Computed values

cubic ScMnCo₄ in F4̄3m, cubic was studied in r2SCAN, where its ΔEf equals -0.24 eV per atom.
orthorhombic CaPd₅Sb₃ in Cmcm, orthorhombic was studied in r2SCAN, where its ΔEf equals -0.59 eV per atom.
trigonal CoPdCu₂In in P3m1, trigonal was studied in PET-OMat-S (machine-learned potential) (remark: not the ground state), where its ΔEf equals 0.11 eV per atom.
K2MnUTe4 in P2/m was studied in r²SCAN+rVV10, where its ΔEf equals -1.03 eV per atom.
Within r2SCAN, LaCuON in P4/nmm is found to have a ΔEf of -1.42 eV per atom.
Within r2SCAN, monoclinic Ba₃Au₃Zn in C2/m, monoclinic is found to have a ΔEf of -0.69 eV per atom.
tetragonal CuInSn in P4/nmm, tetragonal was studied in HSE06 (remark: doubtful: it includes the strain energy of another functional's geometry), where its ΔEf equals -0.01 eV per atom.
Cd3Be2Se4Te in Imm2 was studied in HSE06, where its ΔEf equals -0.70 eV per atom.
tetragonal Ba₂RuN₂ in I4/mmm, tetragonal was studied in SCAN, where its ΔEf equals -0.59 eV per atom.
Within SevenNet-l3i5 (machine-learned potential), trigonal KLaFeCl₆ in P312, trigonal is found to have a ΔEf of -1.77 eV per atom.
orthorhombic AgCuF₃ in Pnma, orthorhombic was studied in r2SCAN, where its ΔEf equals -1.59 eV per atom.
rhombohedral ordered In₀.₈Al₀.₂N in R3m, rhombohedral was studied in MACE-MPA-0 (machine-learned potential), where its ΔEf equals -0.18 eV per atom.
Within WC, MgInSnSb in P4mm (remark: doubtful: it includes the strain energy of another functional's geometry) is found to have a ΔEf of -0.07 eV per atom.
monoclinic Li₃SmY₂Se₆ in C2/m, monoclinic was studied in r2SCAN, where its ΔEf equals -1.95 eV per atom.
orthorhombic Ba₄TeSeH₄ in Cmmm, orthorhombic was studied in r2SCAN, where its ΔEf equals -1.25 eV per atom.
rhombohedral ThH₂Cl₂ in R3̄m, rhombohedral was studied in r²SCAN+rVV10, where its ΔEf equals -1.55 eV per atom.
Within r2SCAN, tetragonal Zr₆Cu₃Bi₂Sb₇ in P4̄m2, tetragonal is found to have a ΔEf of -0.47 eV per atom.
Experiment gives CoSO4 (phase not stated) a formation enthalpy of -1.534 eV/atom (298 K). Within r²SCAN+U, orthorhombic CoSO₄ (cobalt(II) sulfate) in Pmn2₁, orthorhombic is found to have a ΔEf of -1.51 eV per atom.
Within TM, orthorhombic TiAu₄Al in Cmmm, orthorhombic (remark: doubtful: it includes the strain energy of another functional's geometry) is found to have a ΔEf of -0.38 eV per atom.
tetragonal ThOSe (thorium oxyselenide) in P4/nmm, tetragonal was studied in r²SCAN+rVV10, where its ΔEf equals -3.27 eV per atom.
orthorhombic Zr₂WMoS₈ in Pmm2, orthorhombic was studied in SevenNet-0 (machine-learned potential) (remark: doubtful: it includes the strain energy of another functional's geometry), where its ΔEf equals -1.05 eV per atom.
tetragonal Mn₂FeGeN in I4/mcm, tetragonal was studied in r2SCAN (remark: doubtful: a missing or small moment may come from starting with too little spin, or none), where its ΔEf equals 0.07 eV per atom.
tetragonal Th₂Ni₂InBi in I4̄2d, tetragonal was studied in r2SCAN, where its ΔEf equals -0.62 eV per atom.
Within r2SCAN, cubic La₁₂Co₆Bi in Im3̄, cubic is found to have a ΔEf of -0.14 eV per atom.
Within r²SCAN+rVV10, FrFeTe2 in Immm is found to have a ΔEf of -0.64 eV per atom.
Within r2SCAN, tetragonal FePd₉Al₂ in P4/mmm, tetragonal is found to have a ΔEf of -0.45 eV per atom.
Within PBEsol, SrPdSb in P-6m2 is found to have a ΔEf of -0.90 eV per atom.
rhombohedral NbMo₂Se₂S₄ in R3m, rhombohedral was studied in r²SCAN+rVV10, where its ΔEf equals -0.94 eV per atom.
Within r2SCAN, Er2Co2Al in Immm is found to have a ΔEf of -0.34 eV per atom.
Within HSE06, tetragonal Cu₂InAlSe₄ in I4̄, tetragonal is found to have a ΔEf of -0.70 eV per atom.
Within HSE06, orthorhombic TiNb₂Mo₃ in Cmm2, orthorhombic is found to have a ΔEf of -0.01 eV per atom.
hexagonal HfZrNi₄Al₂ in P6̄m2, hexagonal was studied in r2SCAN, where its ΔEf equals -0.65 eV per atom.